{"formula": "intermetallic Pd3CuAu", "sg": "C2/c, monoclinic", "xc": "r2SCAN meta-GGA", "calculated E_g^SOC [eV]": 0.00}